Simulation summary

With PBEsol, we obtain for PbCdSSe (R3m) a conventional cell volume (hexagonal axes, 12 atoms) of 286.5 Å³.

Calculations on D023 ZrAl3 (I4/mmm) with revPBE+D3 yield a conventional cell volume of 264.3 Å³ and a number of atoms in the cell of 16.

Calculations on Pd2Au (Immm) with r²SCAN yield a conventional cell volume of 94.62 Å³ and a number of atoms in the cell of 6.

With r2SCAN+rVV10, we obtain for CuPO2F2 (Cmcm) a conventional cell volume of 337.4 Å³ and a number of formula units Z of 4.

Calculations on InSb3Te6 (Cm) with PBE+D3(BJ) yield a conventional cell volume of 622.5 Å³ and a number of formula units Z of 2.

Calculations on FeCoAl3 (P3m1) with r²SCAN yield a conventional cell volume of 70.65 Å³ and a number of formula units Z of 1.

Calculations on PbSi3 (R3m) with SevenNet-0 (machine-learned potential) (remark: doubtful: it relaxed to a cell whose proportions differ from the given one's by over 8%) yield a conventional cell volume (hexagonal axes) of 302.2 Å³ and a number of formula units Z of 3.

With PBE, we obtain for VMoP2 (P3m1) a conventional cell volume (8 atoms) of 111.8 Å³.

With PBE, we obtain for AgSnF6 (P-1) a conventional cell volume of 132.0 Å³ and a number of formula units Z of 1.

Calculations on ErTlSe2 (R-3m) with PBEsol yield a conventional cell volume (hexagonal axes) of 328.1 Å³, a number of formula units Z of 3 and a volume per atom of 27.35 Å³.

With r²SCAN, we obtain for rock-salt ZrO (Fm-3m) a conventional cell volume (8 atoms) of 95.68 Å³.

With PET-OMat-S (machine-learned potential), we obtain for Ta4CoW5 (P4/mmm) a conventional cell volume (Z = 1) of 164.0 Å³.

Calculations on Mn4TiSnO8 (I-4m2) with PBE+U yield a conventional cell volume of 348.0 Å³ and a number of atoms in the cell of 28.

Calculations on Sc3RuPt2 (C2/m) with r²SCAN yield a conventional cell volume of 205.3 Å³, a number of atoms in the cell of 12 and a volume per atom of 17.10 Å³.

Calculations on AgAl3Te5 (P1) with HSE06 yield a conventional cell volume of 282.9 Å³ and a number of formula units Z of 1.

Calculations on SrCu10O6 (P2_1/c) with r2SCAN+U yield a conventional cell volume of 957.4 Å³ and a number of atoms in the cell of 68.

Calculations on ZnGeO3 (C2/m) with rigid-ion Morse (force field) yield a conventional cell volume (20 atoms) of 211.1 Å³.

Calculations on K2OsTaO6 (P6_3/mmc) with r²SCAN yield a conventional cell volume (Z = 4) of 515.2 Å³.

Calculations on MnOsAs (P-62m) with PBE yield a conventional cell volume of 134.5 Å³ and a number of atoms in the cell of 9.

Calculations on Rb2NaGaCl6 (P-3m1) with r2SCAN+rVV10 yield a conventional cell volume of 271.4 Å³, a number of atoms in the cell of 10 and a volume per atom of 27.14 Å³.

With PET-OMAD-S (machine-learned potential), we obtain for NaCl-type SrO a conventional cell volume (Z = 4) of 134.5 Å³ and a volume per atom of 16.82 Å³.

Calculations on Ni4Cu4AlIn5 (Amm2) with r²SCAN yield a conventional cell volume of 408.1 Å³ and a number of formula units Z of 2.

Calculations on Mg4NiRh (P2/m) with PBEsol yield a conventional cell volume of 100.2 Å³ and a number of formula units Z of 1.

With PBE, we obtain for In3Al2BAs6 (Cm) a conventional cell volume of 588.8 Å³, a number of formula units Z of 2 and a volume per atom of 24.53 Å³.

Calculations on SrMgTl2 (Fm-3m) with r²SCAN yield a conventional cell volume (Z = 4) of 453.1 Å³.

With r2SCAN+D3(BJ), we obtain for wurtzite MgSe (P6_3mc) a conventional cell volume (4 atoms) of 103.0 Å³.

With PBEsol, we obtain for CaMgSi2N4 (I-4) a conventional cell volume (Z = 2) of 179.7 Å³.

With r²SCAN, we obtain for Ba4Zn4N (I4/mmm) a conventional cell volume of 543.8 Å³ and a number of atoms in the cell of 18.

Calculations on ScInSe2 (R3m) with PBEsol yield a conventional cell volume (hexagonal axes) of 291.1 Å³ and a number of atoms in the cell of 12.

With r²SCAN, we obtain for Ho4Zn5Ge6 (Cmc2_1) a conventional cell volume (60 atoms) of 1172 Å³.

Calculations on W4TaN5 (P-6m2) with HSE06 yield a conventional cell volume of 101.6 Å³, a number of formula units Z of 1 and a volume per atom of 10.16 Å³.

Calculations on BaCaNi2Ru2Ge4 (C222) with PBEsol yield a conventional cell volume of 363.3 Å³ and a number of atoms in the cell of 20.